Simulation summary

Q: What does r²SCAN+rVV10 give for Na$_{2}$LiHgBr$_{5}$ (#36)?
A: The number of electrons in occupied 5d states per Hg atom is 10, the occupied Hg 5d band centre relative to the VBM is -5.72 eV, the number of electrons in occupied 4p states per Br atom is 5.6 and the occupied Br 4p band centre relative to the VBM is -1.70 eV.

Task: estimate the DFT (r2SCAN) result for Ti$_{2}$Pd$_{6}$Cu (#69).
Answer: number of electrons in occupied 3d states per Ti atom 2.7, Ti 3d-band center vs. E$_{F}$ (occupied states) -3.08 eV, number of electrons in occupied 4d states per Pd atom 9.3, Pd 4d-band center vs. E$_{F}$ (occupied states) -3.50 eV, number of electrons in occupied 3d states per Cu atom 9.7 and Cu 3d-band center vs. E$_{F}$ (occupied states) -3.22 eV